Simulation summary

Calculations on KNa2AuSe2 in Pnnm with LDA yield a cell volume V of 296.7 Å³, a number of atoms in the cell of 12 and a volume per atom of 24.72 Å³.